Computed values

Calculations on amorphous Al39Zr39Ga17Ti5 oxide with r2SCAN+rVV10 (remark: a learned potential made the glass; this method failed its lab check; its conductivities tend to be low) yield a kAF (T = 100 K) of 0.484 W/(m·K), a kAF (T = 150 K) of 0.700 W/(m·K), a kAF (T = 200 K) of 0.860 W/(m·K), a kAF (T = 250 K) of 0.976 W/(m·K), a kAF (T = 400 K) of 1.17 W/(m·K) and a kAF (T = 500 K) of 1.23 W/(m·K).
Calculations on non-crystalline B47N41H12 (mass density 2.816 g cm⁻³) with r2SCAN+rVV10 (remark: a learned potential made the glass; the glass is under strong stress; this method failed its lab check; its conductivities tend to be low) yield a kAF (T = 100 K) of 0.445 W/(m·K), a kAF (T = 150 K) of 0.839 W/(m·K), a kAF (T = 200 K) of 1.23 W/(m·K), a kAF (T = 250 K) of 1.59 W/(m·K), a kAF (T = 400 K) of 2.33 W/(m·K) and a kAF (T = 500 K) of 2.63 W/(m·K).
Calculations on non-crystalline (La2O3)0.429(TiO2)0.5(SiO2)0.071 with r2SCAN+rVV10 (remark: a learned potential made the glass; this method failed its lab check; its conductivities tend to be low) yield a kAF (T = 600 K) of 0.881 W/(m·K).
Calculations on non-crystalline (SiO2)0.667(B2O3)0.3(Al2O3)0.033 with r2SCAN+rVV10 (remark: a learned potential made the glass; the cells have voids; this method failed its lab check; its conductivities tend to be low) yield a kAF (T = 100 K) of 0.386 W/(m·K), a kAF (T = 150 K) of 0.526 W/(m·K), a kAF (T = 200 K) of 0.628 W/(m·K), a kAF (T = 250 K) of 0.706 W/(m·K), a kAF (T = 400 K) of 0.853 W/(m·K) and a kAF (T = 500 K) of 0.912 W/(m·K).
Calculations on non-crystalline Ge22Sb36S42 with r2SCAN+rVV10 (remark: a learned potential made the glass; this method failed its lab check; its conductivities tend to be low) yield a kAF (T = 600 K) of 0.177 W/(m·K).
With r2SCAN+rVV10, we obtain for amorphous Sb29Ge21In10Se40 (remark: a learned potential made the glass; this method failed its lab check; its conductivities tend to be low) a kAF (T = 100 K) of 0.161 W/(m·K), a kAF (T = 150 K) of 0.170 W/(m·K), a kAF (T = 200 K) of 0.174 W/(m·K), a kAF (T = 250 K) of 0.176 W/(m·K), a kAF (T = 400 K) of 0.177 W/(m·K) and a kAF (T = 500 K) of 0.178 W/(m·K).
With r2SCAN+rVV10, we obtain for non-crystalline Si0.83Mg0.17O0.452N0.918 (remark: a learned potential made the glass; this method failed its lab check; its conductivities tend to be low) a kAF (T = 600 K) of 1.54 W/(m·K).
Calculations on non-crystalline (Al2O3)0.443(Y2O3)0.197(SiO2)0.361 with r2SCAN+rVV10 (remark: a learned potential made the glass; this method failed its lab check; its conductivities tend to be low) yield a kAF (T = 100 K) of 0.442 W/(m·K), a kAF (T = 150 K) of 0.644 W/(m·K), a kAF (T = 200 K) of 0.792 W/(m·K), a kAF (T = 250 K) of 0.900 W/(m·K), a kAF (T = 400 K) of 1.08 W/(m·K) and a kAF (T = 500 K) of 1.14 W/(m·K).
With r2SCAN+rVV10, we obtain for amorphous In45Sn40W15 oxide (remark: a learned potential made the glass; this method failed its lab check; its conductivities tend to be low) a kAF (T = 600 K) of 0.802 W/(m·K).
Calculations on non-crystalline (Al2O3)0.7(P2O5)0.3 with r2SCAN+rVV10 (remark: a learned potential made the glass; this method failed its lab check; its conductivities tend to be low) yield a kAF (T = 100 K) of 0.450 W/(m·K), a kAF (T = 150 K) of 0.669 W/(m·K), a kAF (T = 200 K) of 0.834 W/(m·K), a kAF (T = 250 K) of 0.955 W/(m·K), a kAF (T = 400 K) of 1.16 W/(m·K) and a kAF (T = 500 K) of 1.23 W/(m·K).
Calculations on non-crystalline (Al2O3)0.6(GeO2)0.32(ZrO2)0.08 with r2SCAN+rVV10 (remark: a learned potential made the glass; this method failed its lab check; its conductivities tend to be low) yield a kAF (T = 100 K) of 0.483 W/(m·K), a kAF (T = 150 K) of 0.741 W/(m·K), a kAF (T = 200 K) of 0.936 W/(m·K), a kAF (T = 250 K) of 1.08 W/(m·K), a kAF (T = 400 K) of 1.32 W/(m·K) and a kAF (T = 500 K) of 1.40 W/(m·K).
Calculations on non-crystalline Ge37Sb5Se58 with r2SCAN+rVV10 (remark: a learned potential made the glass; this method failed its lab check; its conductivities tend to be low) yield a kAF (T = 100 K) of 0.150 W/(m·K), a kAF (T = 150 K) of 0.160 W/(m·K), a kAF (T = 200 K) of 0.165 W/(m·K), a kAF (T = 250 K) of 0.167 W/(m·K), a kAF (T = 400 K) of 0.169 W/(m·K) and a kAF (T = 500 K) of 0.170 W/(m·K).
Calculations on non-crystalline (In2O3)0.389(SnO2)0.514(GeO2)0.097 with r2SCAN+rVV10 (remark: a learned potential made the glass; this method failed its lab check; its conductivities tend to be low) yield a kAF (T = 600 K) of 0.892 W/(m·K).
With r2SCAN+rVV10, we obtain for non-crystalline Al0.65Si0.35O1.218N0.305 (remark: a learned potential made the glass; this method failed its lab check; its conductivities tend to be low) a kAF (T = 600 K) of 1.62 W/(m·K).
With r2SCAN+rVV10, we obtain for amorphous Ge40Te37S23 (remark: a learned potential made the glass; this method failed its lab check; its conductivities tend to be low) a kAF (T = 600 K) of 0.160 W/(m·K).
With r2SCAN+rVV10, we obtain for non-crystalline B68N32 (mass density 3.021 g cm⁻³) (remark: a learned potential made the glass; this method failed its lab check; its conductivities tend to be low) a kAF (T = 100 K) of 0.489 W/(m·K), a kAF (T = 150 K) of 0.957 W/(m·K), a kAF (T = 200 K) of 1.43 W/(m·K), a kAF (T = 250 K) of 1.84 W/(m·K), a kAF (T = 400 K) of 2.68 W/(m·K) and a kAF (T = 500 K) of 3.00 W/(m·K).
Calculations on non-crystalline (SiO2)0.75(Al2O3)0.087(TiO2)0.163 with r2SCAN+rVV10 (remark: a learned potential made the glass; this method failed its lab check; its conductivities tend to be low) yield a kAF (T = 600 K) of 1.03 W/(m·K).
Calculations on non-crystalline Si60C40 (mass density 2.266 g cm⁻³) with r2SCAN+rVV10 (remark: a learned potential made the glass; this method failed its lab check; its conductivities tend to be low) yield a kAF (T = 100 K) of 0.385 W/(m·K), a kAF (T = 150 K) of 0.568 W/(m·K), a kAF (T = 200 K) of 0.687 W/(m·K), a kAF (T = 250 K) of 0.764 W/(m·K), a kAF (T = 400 K) of 0.876 W/(m·K) and a kAF (T = 500 K) of 0.908 W/(m·K).
Calculations on non-crystalline (Ta2O5)0.65(La2O3)0.35 with r2SCAN+rVV10 (remark: a learned potential made the glass; this method failed its lab check; its conductivities tend to be low) yield a kAF (T = 100 K) of 0.350 W/(m·K), a kAF (T = 150 K) of 0.459 W/(m·K), a kAF (T = 200 K) of 0.537 W/(m·K), a kAF (T = 250 K) of 0.594 W/(m·K), a kAF (T = 400 K) of 0.689 W/(m·K) and a kAF (T = 500 K) of 0.719 W/(m·K).
With r2SCAN+rVV10, we obtain for non-crystalline Si68H32 (mass density 1.842 g cm⁻³) (remark: a learned potential made the glass; the alloy has partly unmixed; this method failed its lab check; its conductivities tend to be low) a kAF (T = 100 K) of 0.295 W/(m·K), a kAF (T = 150 K) of 0.375 W/(m·K), a kAF (T = 200 K) of 0.423 W/(m·K), a kAF (T = 250 K) of 0.453 W/(m·K), a kAF (T = 400 K) of 0.495 W/(m·K) and a kAF (T = 500 K) of 0.506 W/(m·K).
With r2SCAN+rVV10, we obtain for non-crystalline Sn8Ge39Te53 (remark: a learned potential made the glass; this method failed its lab check; its conductivities tend to be low) a kAF (T = 600 K) of 0.164 W/(m·K).
Calculations on non-crystalline (HfO2)0.461(BaO)0.283(SiO2)0.209(Al2O3)0.047 with r2SCAN+rVV10 (remark: a learned potential made the glass; this method failed its lab check; its conductivities tend to be low) yield a kAF (T = 100 K) of 0.302 W/(m·K), a kAF (T = 150 K) of 0.389 W/(m·K), a kAF (T = 200 K) of 0.453 W/(m·K), a kAF (T = 250 K) of 0.498 W/(m·K), a kAF (T = 400 K) of 0.574 W/(m·K) and a kAF (T = 500 K) of 0.598 W/(m·K).
Calculations on non-crystalline Si0.81Ca0.19O1.455N0.237 with r2SCAN+rVV10 (remark: a learned potential made the glass; this method failed its lab check; its conductivities tend to be low) yield a kAF (T = 100 K) of 0.416 W/(m·K), a kAF (T = 150 K) of 0.590 W/(m·K), a kAF (T = 200 K) of 0.712 W/(m·K), a kAF (T = 250 K) of 0.800 W/(m·K), a kAF (T = 400 K) of 0.956 W/(m·K) and a kAF (T = 500 K) of 1.01 W/(m·K).
With r2SCAN+rVV10, we obtain for amorphous La37Sc24Ti23Zr16 oxide (remark: a learned potential made the glass; this method failed its lab check; its conductivities tend to be low) a kAF (T = 100 K) of 0.410 W/(m·K), a kAF (T = 150 K) of 0.584 W/(m·K), a kAF (T = 200 K) of 0.710 W/(m·K), a kAF (T = 250 K) of 0.798 W/(m·K), a kAF (T = 400 K) of 0.933 W/(m·K) and a kAF (T = 500 K) of 0.974 W/(m·K).